Computed values

Crystal; Space group; Functional; Result
RbYBr4; C2/c; r2SCAN+rVV10; "unit cell volume 1064 Å³; number of atoms in the cell 24; volume per atom 44.34 Å³"
monoclinic InAl4GaN6; Cm; DFT (PBE); "conventional cell volume 279.4 Å³; number of atoms in the cell 24"
Sn2GeC9; P3m1; SevenNet-l3i5 (machine-learned potential); "unit-cell volume 121.1 Å³; number of formula units Z 1"
Si2GeSn; Pmma; SevenNet-0 (machine-learned potential); "volume of the unit cell 194.7 Å³; number of formula units Z 2"
triclinic SiGe3O8; P1; hybrid DFT (HSE06); "conventional cell volume 196.2 Å³; number of formula units Z 1"
Al6MoO12; R-3; DFT (r2SCAN); "unit-cell volume (hexagonal axes) 513.7 Å³; number of formula units Z 3"
ThTe2I2; C2/m; rVV10; "volume of the conventional unit cell 806.4 Å³; number of formula units Z 4"
Ba2AgAuP2; P-6m2; DFT (PBE); volume of the conventional unit cell (Z = 1) 159.3 Å³
LaMgPbH; P4/nmm; DFT (r2SCAN); "unit cell volume (Z = 2) 175.3 Å³; volume per atom 21.91 Å³"
LuOBr; P4/nmm; r2SCAN+rVV10; "cell volume (6 atoms) 116.3 Å³; volume per atom 19.38 Å³"
monoclinic Li9Cr2F15; C2/m; r2SCAN+U; conventional cell volume (52 atoms) 488.3 Å³
TiWNi4; C2/m; PET-OMat-S (machine-learned potential); cell volume V (12 atoms) 148.2 Å³
hexagonal TeSeO6; P6/mmm; PET-OMAD-S (machine-learned potential); unit cell volume (Z = 3) 338.0 Å³
monoclinic Sc6AgIn3; P2_1/m; DFT (r2SCAN); "unit-cell volume 447.6 Å³; number of formula units Z 2"
tetragonal Hf5Te4; I4/m; DFT (PBE); "unit cell volume (18 atoms) 437.5 Å³; volume per atom 24.31 Å³"
tetragonal CuMg14BS16; I-42m; r2SCANh; unit cell volume (64 atoms) 1375 Å³